r2SCAN+rVV10 run on GaInSe3 in P61 finished: electron effective mass = 0.17 m₀
HSE run on strontium zinc oxide in P3121 finished: electron effective mass = 0.37 m₀
r²SCAN run on filled skutterudite CeOs4P12 finished: electron effective mass = 4.70 m₀
r2SCAN+U run on CeMoBO6 in P21/c finished: electron effective mass = 7.60 m₀
vdW-DF-C09 run on HfLa2MgO6 in R-3 finished: electron effective mass = 2.28 m₀
r2SCAN+rVV10 run on C8H12BiCu2I5N4 in P-1 finished: electron effective mass = 3.50 m₀
GGA-PBEsol run on indium monoselenide, isolated sheet, +1.6% uniaxial strain along the shortest lattice vector finished: electron effective mass = 0.17 m₀
r2SCAN+rVV10 run on C10H12Br6N4O in Fdd2 finished: electron effective mass = 6.10 m₀
r²SCAN run on scheelite-type potassium perrhenate finished: electron effective mass = 3.40 m₀
r2SCAN+rVV10 run on C2Er7I12N in P-1 finished: electron effective mass = 1.70 m₀
r2SCAN+rVV10 run on Ba4Cl10Pb in R-3m finished: electron effective mass = 2.30 m₀
r²SCAN run on NaTlTiO3 in C2/c finished: electron effective mass = 0.66 m₀